zinc silicate phase II, oxygen vacancy (V(O)) by DD-RSH-CAM (remark: further charges may be stable) → transition level (2+/0) above Ev 4.55 eV, transition level (2+/0) below Ec 2.27 eV
InGaZnO4 (IGZO) (P2/m), tin–zinc complex (Sn(Ga)–Zn(Ga)), ordered alloy by r²SCAN → donor level (+/0) above Ev -0.10 eV
hexagonal lanthana, germanium–vacancy complex (Ge(La)–V(La)) by PBE0 (remark: the host may rearrange around Ge_La–v_La(-4); Ge_La–v_La(-4) may not be converged; Ge_La–v_La can rearrange into a lower defect) → transition level (2-/4-) above Ev 4.14 eV
In3O4P (P6_3), cadmium atom occupying an indium lattice site (Cd(In)) by r2SCAN with HSE06 band edges (remark: further charges may be stable) → acceptor level (0/-) above Ev 0.18 eV, acceptor level (0/-) below Ec 1.00 eV
AuPS4 (P-1), sulfur vacancy (V(S)), Wyckoff site 2i, x = 0.19, y = 0.77, z = 0.48 by DD-RSH-CAM (remark: From another starting structure this defect rearranged the whole cell, so a lower form exists, its energies are upper limits, and its levels may be wrong) → acceptor level (0/-) above Ev 2.05 eV, acceptor level (0/-) below Ec 0.38 eV
CdCu2S2SiTe2 (Fmm2), aluminum atom occupying a silicon lattice site (Al(Si)) by r2SCAN with HSE06 band edges → acceptor level (0/-) above Ev 0.05 eV, acceptor level (0/-) below Ec 1.12 eV
melt-quenched amorphous Al42.86N14.29O42.86 (at.%), carbon atom occupying an oxygen site (C(O)), site average by r²SCAN (remark: the same calculation in HSE06 failed its lab check in oxides; a learned potential made the glass) → transition level (0/2-) above Ev 2.08 eV, transition level (2+/-) above Ev 1.47 eV
Al4GaSb5 (Imm2), native antimony interstitial (Sb(i)) by HSE06 → donor level (+/0) above Ev 0.79 eV, donor level (+/0) below Ec 0.81 eV, acceptor level (0/-) above Ev 0.83 eV, acceptor level (0/-) below Ec 0.77 eV
InSe3 (P1), Br on Se's site, site 1a at 0.56 0.9 0.86 by r2SCAN+rVV10 with HSE06 band edges → transition level (+/-) above Ev 0.94 eV, transition level (+/-) below Ec 0.46 eV
AgIn2PSe2 (I-4m2), indium-on-silver antisite (In(Ag)) by r2SCAN+rVV10 with HSE06 band edges (remark: further charges may be stable) → double donor level (2+/+) above Ev 0.82 eV, double donor level (2+/+) below Ec 0.04 eV, donor level (+/0) above Ev 0.85 eV, donor level (+/0) below Ec 0.01 eV
Ag2Al2SeTe3 (C2), selenium vacancy (V(Se)) by DD-RSH-CAM → transition level (2+/0) above Ev 0.54 eV, transition level (2+/0) below Ec 1.93 eV, acceptor level (0/-) above Ev 1.64 eV, acceptor level (0/-) below Ec 0.84 eV, double acceptor level (-/2-) above Ev 2.08 eV, double acceptor level (-/2-) below Ec 0.40 eV
HgCdTe2 (Pmn21), In on Cd's site by DD-RSH-CAM → donor level (+/0) above Ev 1.00 eV, donor level (+/0) below Ec 0.00 eV
BaS4Tb2 (Pnma), barium vacancy (V(Ba)) by r2SCAN+rVV10 with HSE06 band edges (remark: 4f levels left out) → transition level (2+/0) above Ev 0.35 eV, transition level (2+/0) below Ec 2.23 eV, transition level (0/2-) above Ev 0.60 eV, transition level (0/2-) below Ec 1.97 eV
Ba3C3IrN3 (P6_3/m), hydrogen at an interstitial site (H(i)) by HSE06 → transition level (+/-) above Ev 0.75 eV, transition level (+/-) below Ec 0.39 eV
CsKS3Zr (C2/c), chromium atom occupying a zirconium lattice site (Cr(Zr)) by HSE06 → transition level (2+/0) above Ev 0.65 eV, transition level (2+/0) below Ec 2.34 eV, acceptor level (0/-) above Ev 1.49 eV, acceptor level (0/-) below Ec 1.51 eV, double acceptor level (-/2-) above Ev 2.61 eV, double acceptor level (-/2-) below Ec 0.39 eV
6H-zinc sulphide, native zinc interstitial (Zn(i)) by DD-RSH-CAM (remark: further charges may be stable) → double donor level (2+/+) above Ev 2.80 eV, double donor level (2+/+) below Ec 1.31 eV, donor level (+/0) above Ev 3.09 eV, donor level (+/0) below Ec 1.02 eV